Crystal	Symmetry	Theory	Remark	Result
trigonal Au4Ga3Sb3	P3m1	PET-OMAD-S (machine-learned potential)	-	unit-cell volume 215.6 Å³; number of formula units Z 1
rhombohedral K4HgAs2	R-3m	r²SCAN+rVV10	-	volume of the unit cell (hexagonal axes) 780.8 Å³; number of atoms in the cell 21
orthorhombic MoW2Sn6	C222	DFT (PBE)	-	unit-cell volume (Z = 2) 358.4 Å³; volume per atom 19.91 Å³
LiAlS2O8	C2/m	r²SCAN+D3(BJ)	-	cell volume (24 atoms) 248.3 Å³; volume per atom 10.35 Å³
MgSc2In	Pmmm	DFT (PBEsol)	-	unit cell volume 87.95 Å³; number of atoms in the cell 4
monoclinic In4P3As	Cm	r2SCAN meta-GGA	-	unit cell volume 422.4 Å³; number of formula units Z 2
monoclinic Tl5SrTiNbSe8	Pc	r²SCAN+rVV10	-	unit cell volume 975.7 Å³; number of atoms in the cell 32
PdSb2	C2/c	PET-OMat-S (machine-learned potential)	-	conventional cell volume 319.3 Å³; number of atoms in the cell 12
wurtzite-derived Zn2PN3	-	r2SCAN meta-GGA	-	unit-cell volume (Z = 4) 250.6 Å³
Cu3PSe2S2	Pmn21	r2SCAN meta-GGA	-	cell volume V (Z = 2) 298.4 Å³
monoclinic KLiNi2O4	C2/m	r²SCAN+U	-	unit-cell volume 160.2 Å³; number of atoms in the cell 16
full-Heusler Co2FeGe	-	revTPSS	-	cell volume 182.2 Å³; number of atoms in the cell 16
triclinic MgMn2Ti2O8	P-1	DFT (PBE)	-	unit cell volume 157.7 Å³; number of formula units Z 1
hexagonal Ti4AlSnC2	P-6m2	r2SCAN meta-GGA	-	unit cell volume (8 atoms) 115.0 Å³
tetragonal Ti5WGa2	I4/mmm	r²SCAN+SOC	-	volume of the conventional unit cell (Z = 2) 256.4 Å³
monoclinic C3H5AuFN	P21/m	HSE06+D3	-	volume of the unit cell 246.6 Å³; number of atoms in the cell 22; volume per atom 11.21 Å³
rhombohedral LiBa3SrBi3O12	R-3m	HSE06 hybrid DFT	-	volume of the conventional unit cell (hexagonal axes) 902.9 Å³; number of atoms in the cell 60; volume per atom 15.05 Å³
orthorhombic Ti2W2CN	Imm2	DFT-LDA	-	volume of the conventional unit cell (Z = 2) 142.8 Å³; volume per atom 11.90 Å³
hexagonal Zr6PdSe2	P-62m	DFT (PBEsol)	-	volume of the conventional unit cell 175.3 Å³; number of formula units Z 1
tetragonal Fe3CoPtNi	P4mm	DFT (PBEsol)	-	unit-cell volume (6 atoms) 71.27 Å³; volume per atom 11.88 Å³
rhombohedral Ba3Bi4Te6F6	R-3m	r²SCAN+rVV10	-	unit cell volume (hexagonal axes) 1615 Å³; number of atoms in the cell 57; volume per atom 28.34 Å³
hexagonal Ti6Si2N	P-62m	DFT (PBEsol)	-	cell volume V 122.2 Å³; number of atoms in the cell 9; volume per atom 13.58 Å³
hexagonal CsBa2PI2	P-6m2	MACE-MPA-0 (machine-learned potential)	-	unit-cell volume (Z = 1) 267.9 Å³
hexagonal Pr	P63/mmc	DFT (PBEsol)	-	unit cell volume (2 atoms) 45.74 Å³; volume per atom 22.87 Å³
LaPtBN	P4/nmm	DFT (PBEsol)	-	unit-cell volume 113.1 Å³; number of formula units Z 2; volume per atom 14.13 Å³
Ta2Ge	I4/mmm	r²SCAN+SOC	-	volume of the unit cell (Z = 2) 101.8 Å³
monoclinic Ge2ScBiSeTe4	Cm	PET-OMat-S (machine-learned potential)	-	unit cell volume (Z = 2) 558.6 Å³
rock-salt MnO	-	rigid-ion Morse (force field)	not the ground state	conventional cell volume (Z = 4) 87.53 Å³; volume per atom 10.94 Å³
tetragonal LaLuAl2O6	I-42m	DFT (PBEsol)	-	cell volume V 205.2 Å³; number of atoms in the cell 20; volume per atom 10.26 Å³
orthorhombic AgAuS	Pbcm	DFT (PBEsol)	-	unit-cell volume 257.6 Å³; number of formula units Z 4; volume per atom 21.47 Å³
monoclinic AlMo3N5	P21	r2SCAN meta-GGA	-	volume of the unit cell 732.2 Å³; number of atoms in the cell 72; volume per atom 10.17 Å³
monoclinic SrCaFe2O5	Cm	r²SCAN+U	-	unit cell volume (36 atoms) 469.4 Å³; volume per atom 13.04 Å³